Measurements on Na2Ti6O13 (C2/m) find a band gap of 3.5 eV (powder). When Na$_{2}$Ti$_{6}$O$_{13}$ (space group C2/m, no. 12) is calculated with vdW-DF-cx, the calculated least direct gap is 3.07 eV.
When CsRbSe$_{5}$ (space group Cm, no. 8) is calculated with r2SCAN+rVV10 shifted to the HSE06 gap, the refractive index at 589 nm (nearly perpendicular to the bc plane) is 2.96, the refractive index at 589 nm (along b) is 4.15 and the refractive index at 589 nm (at 7° from c) is 4.19.
When hexagonal Ga$_{2}$S$_{3}$ (space group P6$_{1}$, no. 169) (for T = 300 K) is calculated with r²SCAN, the cubic forces at classical thermal displacements percent of harmonic is 17, the four phonon percent of heat carrying phonons scattering is 9 and the tunnelling percent of conductivity is 3.
When Ca$_{5}$Au$_{2}$Sb$_{5}$ (space group C2/m, no. 12) is calculated with r2SCAN+rVV10, the absorption of a small sphere in water (400 to 700 nm) is 14 μm²/μm³ and the absorption of a small sphere in water (700 to 1350 nm) is 4.5 μm²/μm³.
We ran r²SCAN on SrMnFeAs$_{2}$ (space group I-4m2, no. 119) and found that its quadrupole coupling size (Mn) is 27.7 MHz, its highest NQR line (Mn) is 8.30 MHz, its field gradient Vzz (Fe) is 7.59 ×10²¹ V/m², its field gradient's asymmetry (Fe) is 0.42, its field gradient Vzz (As) is -5.14 ×10²¹ V/m² and its field gradient's asymmetry (As) is 0.83.
When Sr7Mn4O15 (space group P21/c) (at 300 K) is calculated with r2SCAN+U, the frequency below which heat is carried in 100 nm grains (50%) is 58 cm-1 and the frequency below which heat is carried in 100 nm grains (90%) is 394 cm-1.
When HfPt$_{2}$Ga (space group P6$_{3}$/mmc, no. 194) ((11-20)-plane biaxial strain: +1.5%) is calculated with GGA-PBEsol, the lowest optical phonon at the zone centre (negative if imaginary) is 60.71 cm⁻¹.
When Hf$_{2}$NbVN$_{4}$ (space group P-1, no. 2) (ordered P-1 structure with 80% unlike-atom pairs) is calculated with r²SCAN, the density of states within about 0.4 eV of the Fermi level is 0.218 states/eV per atom and the energy relative to the Cm order is -5.018 meV/atom.
When BiRhO$_{3}$ (space group R3c, no. 161) is calculated with r2SCAN shifted to the HSE06 gap, the refractive index at 589 nm (across c) is 3.55 and the refractive index at 589 nm (along c) is 3.31.
When AgCuAl$_{6}$ (space group P4/mmm, no. 123) is calculated with MACE-MPA-0 (machine-learned potential), the shear modulus (Hill average) is 14.97 GPa, the Young's modulus (Hill average) is 42.41 GPa, the elastic constant C11 is 101.7 GPa, the elastic constant C12 is 85.64 GPa, the elastic constant C13 is 66.84 GPa and the elastic constant C33 is 122.3 GPa.
When Pnma SrHfO3(001) on F-43m AgI(110) is calculated with r2SCAN+rVV10, the work of separation is 0.441 J/m², the shortest distance across is 2.17 Å and the interface dipole is -0.489 eV.
We ran r²SCAN on Au$_{5}$Zn (space group C2/m, no. 12) and found that its nearest neighbours (Au–Au) is 2.85 Å and its nearest neighbours (Au–Zn) is 2.85 Å.
We ran HSE on the AlAs(110) (F-43m)/ZnGeAs$_{2}$(110) (I-42d) heterointerface, lattice match 4 (remark: this method missed its lab check) and found that its valence offset (film less substrate) is -0.55 eV and its conduction offset (film less substrate) is 0.38 eV.
When AuGaSSe (space group I212121) is calculated with SevenNet-0 (machine-learned potential) (remark: doubtful: it relaxed to a cell whose proportions differ from the given one's by over 8%; without LO-TO splitting), the highest zone-center phonon frequency is 283 cm-1.
We ran PET-MAD-S 1.6 (machine-learned potential) on TaRu$_{2}$ (space group P6$_{4}$22, no. 181) and found that its volume is 15.4 Å³/atom.
We ran r²SCAN on RbCuNb3Cl9 (space group P-1) and found that its electrons per atom (filled shells, Cl 3p) is 5.4 and its band centre from the valence band top (filled shells, Cl 3p) is -4.49 eV.